Simulation summary

| Formula | Space group | Case | Functional | Remark | Result |
|---|---|---|---|---|---|
| antifluorite SnMg2 | - | H interstitial | r²SCAN | may include the filling of a band | binding energy of one added H atom -1.17 eV |
| SrAl2O4 | P21 | interstitial H | r²SCAN | - | binding energy of one added H atom -2.23 eV; volume that one added H atom takes up 1.4 Å³; change of the cell's net moment with one H atom added 1 μB |
| AlNi4Fe3 | I4/mmm | H interstitial | r²SCAN | - | binding energy of one added H atom -0.17 eV; volume that one added H atom takes up 1.5 Å³; change of the cell's net moment with one H atom added -0.74 μB; net moment lost on adding one H atom 0.74 μB |
| MoTiC2 | R-3m | H interstitial | r²SCAN | - | binding energy of one added H atom -1.26 eV; volume that one added H atom takes up 3.9 Å³; change of the cell's net moment with one H atom added 0.00 μB |
| Sn4AgPt3 | Cmce | H interstitial | r²SCAN | - | binding energy of one added H atom -0.73 eV; volume that one added H atom takes up 5.1 Å³; change of the cell's net moment with one H atom added 0.00 μB |
| Zn5Be16Pd3 | P-43m | H interstitial | r²SCAN | in a cell of 24 atoms | binding energy of one added H atom -1.26 eV; volume that one added H atom takes up 4.9 Å³ |
| BiPt3Ba6 | P21/m | H interstitial | r2SCAN+rVV10 | - | binding energy of one added H atom 0.54 eV; volume that one added H atom takes up 1.1 Å³; change of the cell's net moment with one H atom added 0.00 μB |